formula  space group  system  theory  remark  ΔE relative to the Cm configuration [meV per atom]
LuPd$_{3}$Au  P1  P1 order with 44% unlike pairs  HSE06  doubtful: it includes the strain energy of another functional's geometry  6.378